First-principles data

## Ba$_2$LaPt (space group P4/nmm, no. 129)
DFT-r2SCAN results
⟨q$_{Bader}$⟩(Ba): 0.23 e
⟨q$_{Bader}$⟩(La): 1.39 e
⟨q$_{Bader}$⟩(Pt): -1.79 e

## ordered SnTa$_{0.5}$Nb$_{0.5}$Te$_2$ (space group P$\bar{6}$m2, no. 187)
r2SCAN+rVV10 results
⟨q$_{Bader}$⟩(Sn): 0.24 e
⟨q$_{Bader}$⟩(Ta): 1.20 e
⟨q$_{Bader}$⟩(Nb): 1.10 e
⟨q$_{Bader}$⟩(Te): -0.69 e

## LaAl$_{11}$ (space group I4$_1$/amd, no. 141)
DFT-r2SCAN results
⟨q$_{Bader}$⟩(La): 1.39 e
⟨q$_{Bader}$⟩(Al): -0.13 e

## K$_2$Ga$_3$ (space group I4/mmm, no. 139)
DFT-r2SCAN results
⟨q$_{Bader}$⟩(K): 0.73 e
⟨q$_{Bader}$⟩(Ga): -0.49 e